Calculations on the (11-20) face of MgCd2Se2Te (P3m1, no. 156) (4.4 Å thick layer) with rMS-RPBEl yield a computed minimum direct band gap of 2.628 eV. With HSE06 hybrid DFT, we obtain for a random solid solution of Bi2O2Te0.875Se0.125 (I4/mmm, no. 139) a computed energy gap of 0.48 eV. With r²SCAN+U, we obtain for CaFeO3 (P21/c) a logarithmic derivative of the magnetic moment with respect to volume of 0.27 and a bulk modulus (K) of 171 GPa. Calculations on Pa2IrS6 (P21/c, no. 14) with HSE06 hybrid DFT yield a maximum absolute local magnetic moment on Pa (atomic-sphere integration) of 0.87 Bohr magnetons.